[GGA-PBEsol] AlPbZnZr (Pmmm): volume of the conventional unit cell (Z = 1) = 76.71 Å³, volume per atom = 19.18 Å³